{"formula": "Ca3N2", "sg": "R-3c, no. 167", "case": "at 300 K", "xc": "r²SCAN", "median mean free path of heat-carrying phonons [nm]": 36, "median phonon group velocity (heat-carrying modes) [km/s]": 3.6, "median relaxation time of heat-carrying phonons [ps]": 8.5}
{"formula": "V2Se3", "sg": "C2/c, no. 15", "xc": "r²SCAN + SOC", "magnetization due to electron spin [T]": 0.47}
{"formula": "TlAgCeCl6", "sg": "P-31c", "xc": "r²SCAN + SOC", "valence-band spin-splitting energy [meV]": 0.00, "α (VB spin splitting) [eV Å]": 0.00, "spin-orbit-induced spin splitting in the conduction band [meV]": 0.00, "spin-splitting strength α in the conduction band [eV Å]": 0.00}
{"formula": "Er2Ti2O7", "sg": "Fd-3m", "xc": "r²SCAN", "average atomic basin volume of erbium from Bader analysis [Å³]": 12.4, "average atomic basin volume of titanium from Bader analysis [Å³]": 6.8, "average atomic basin volume of oxygen from Bader analysis [Å³]": 12.5}